Q: What does HSE give for SmAgS2 (Pnma) (remark: 4f levels left out)?
A: The theoretical smallest direct band-gap energy Eg,dir is 3.13 eV.

Task: estimate the r²SCAN result for a neutral Pt vacancy in half-Heusler ScPtSb (F-43m) (Pt-rich).
Answer: defect formation energy 2.4 eV

Q: What does r²SCAN give for a (20-21)-oriented surface of α-Ca2SiO4 (No. 164)?
A: The γ_surf is 1.1 J m-2.

Task: estimate the r²SCAN result for Y2NbN3 (No. 194).
Answer: mass per unit volume 6.70 g/cc, ΔE vs. competing phases 37 meV atom⁻¹ and energy of cohesion 6.55 eV/atom

Task: estimate the r²SCAN result for AgCu2O4 (No. 88).
Answer: net magnetic moment μ 0.0 Bohr magnetons per atom

Task: estimate the B3LYP result for K2SrSiO4 (I-42m).
Answer: theoretical electronic band gap 5.0 eV

Task: estimate the r2SCAN+rVV10 result for La3ZrSb5 (P63/mcm).
Answer: optical absorption per unit volume of a small spherical particle in water between 400 and 700 nm 13 μm²/μm³ and optical absorption per unit volume of a small spherical particle in water between 700 and 1350 nm 4.6 μm²/μm³

Task: estimate the r²SCAN result for LaIrGa2Al4 (No. 123).
Answer: average QTAIM atomic volume of La 22.8 Å^3, average QTAIM atomic volume of Ir 40.0 Å^3, average QTAIM atomic volume of Ga 26.5 Å^3 and average QTAIM atomic volume of Al 8.6 Å^3